DFT results

Compound; Space group; Functional; Remark; Result
Ca3GaNi3; Cmcm; r²SCAN; -; "real permittivity ε′ at 633 nm -5.0; imaginary part of the dielectric function at 633 nm 14"
amorphous B0.9Si0.1O1.13N0.28 on GaAs; -; r²SCAN; "a learned potential made the glass; this method failed its lab check"; "gate dielectric density 1.644 g/cm^3; optical permittivity of the dielectric 2.157"